Simulation summary

Q: What does r2SCAN meta-GGA give for cubic Y4C3 in #220?
A: The main Raman peak position is 128 1/cm, the area percentage of the strongest Raman peak is 55, the Raman efficiency (strongest line) is 27000 ×10⁻⁹ per cm per sr, the Raman efficiency summed over all modes is 49000 ×10⁻⁹ per cm per sr and the average high-frequency dielectric constant ε_∞ is 13.75.

Task: estimate the r2SCAN+rVV10 and r2SCAN result for InSiTe3 in P-31m.
Answer: main Raman peak position 114 1/cm, area percentage of the strongest Raman peak 85, Raman efficiency (strongest line) 38000 ×10⁻⁹ per cm per sr, Raman efficiency summed over all modes 45000 ×10⁻⁹ per cm per sr and average high-frequency dielectric constant ε_∞ 11.01

Q: What does r2SCAN+rVV10 and r2SCAN give for chalcopyrite In0.5Al0.5As?
A: The main Raman peak position is 190 1/cm, the area percentage of the strongest Raman peak is 25, the Raman efficiency (strongest line) is 990 ×10⁻⁹ per cm per sr, the Raman efficiency summed over all modes is 3900 ×10⁻⁹ per cm per sr and the average high-frequency dielectric constant ε_∞ is 9.76.

Q: What does r2SCAN+rVV10 and r2SCAN give for tetragonal Na2CdSnS4 in #82?
A: The main Raman peak position is 347 1/cm, the area percentage of the strongest Raman peak is 51, the Raman efficiency (strongest line) is 580 ×10⁻⁹ per cm per sr, the Raman efficiency summed over all modes is 1100 ×10⁻⁹ per cm per sr and the average high-frequency dielectric constant ε_∞ is 4.24.

Task: estimate the r2SCAN meta-GGA result for cubic Ca4P6N12S in #217.
Answer: main Raman peak position 589 1/cm, area percentage of the strongest Raman peak 26, Raman efficiency (strongest line) 37 ×10⁻⁹ per cm per sr, Raman efficiency summed over all modes 140 ×10⁻⁹ per cm per sr and average high-frequency dielectric constant ε_∞ 3.78

Q: What does r2SCAN meta-GGA give for tetragonal lead(II) tellurite?
A: The main Raman peak position is 125 1/cm, the area percentage of the strongest Raman peak is 14, the Raman efficiency (strongest line) is 410 ×10⁻⁹ per cm per sr, the Raman efficiency summed over all modes is 3000 ×10⁻⁹ per cm per sr and the average high-frequency dielectric constant ε_∞ is 4.94.

Task: estimate the r2SCAN meta-GGA result for triclinic Y11Nb3O24 in #1.
Answer: main Raman peak position 783 1/cm, area percentage of the strongest Raman peak 8, Raman efficiency (strongest line) 62 ×10⁻⁹ per cm per sr, Raman efficiency summed over all modes 820 ×10⁻⁹ per cm per sr and average high-frequency dielectric constant ε_∞ 4.27

Q: What does r2SCAN meta-GGA give for cubic neodymia in #206?
A: The main Raman peak position is 361 1/cm and the average high-frequency dielectric constant ε_∞ is 3.98.

Task: estimate the r2SCAN meta-GGA result for hexagonal CaAlAsO in #186.
Answer: main Raman peak position 320 1/cm, area percentage of the strongest Raman peak 39, Raman efficiency (strongest line) 260 ×10⁻⁹ per cm per sr, Raman efficiency summed over all modes 670 ×10⁻⁹ per cm per sr and average high-frequency dielectric constant ε_∞ 5.79

Task: estimate the r2SCAN meta-GGA result for rhombohedral LaAl3(BO3)4 in #155.
Answer: main Raman peak position 1021 1/cm, area percentage of the strongest Raman peak 25, Raman efficiency (strongest line) 11 ×10⁻⁹ per cm per sr, Raman efficiency summed over all modes 45 ×10⁻⁹ per cm per sr and average high-frequency dielectric constant ε_∞ 3.16

Task: estimate the r2SCAN meta-GGA result for cubic Sr6SnO8 in #225.
Answer: main Raman peak position 505 1/cm, area percentage of the strongest Raman peak 67, Raman efficiency (strongest line) 39 ×10⁻⁹ per cm per sr, Raman efficiency summed over all modes 58 ×10⁻⁹ per cm per sr and average high-frequency dielectric constant ε_∞ 3.35

Task: estimate the r2SCAN meta-GGA result for α-bismuth orthotantalate.
Answer: main Raman peak position 590 1/cm, area percentage of the strongest Raman peak 21, Raman efficiency (strongest line) 800 ×10⁻⁹ per cm per sr, Raman efficiency summed over all modes 3800 ×10⁻⁹ per cm per sr and average high-frequency dielectric constant ε_∞ 5.35